Calculated properties

AgIn [P21/m] by hybrid DFT (HSE06) → theoretical bandgap 0.00 eV
Sc₂Au₃ [I4/mmm] by DFT (r2SCAN) → CIELAB lightness L* 72, CIELAB a* 1, CIELAB b* (+ yellow, − blue) -1, chroma (C*_ab) 1